Computed values

DFT (r2SCAN) gives the barium zirconium oxide BaZr2O5 in C2/m a 5p orbital population per Ba atom (occupied states) of 5.9, a Ba 5p-band center vs. VBM (occupied states) of -10.63 eV, a 4d orbital population per Zr atom (occupied states) of 1.8, a Zr 4d-band center vs. VBM (occupied states) of -3.09 eV, a 2p orbital population per O atom (occupied states) of 5.0 and an O 2p-band center vs. VBM (occupied states) of -2.11 eV.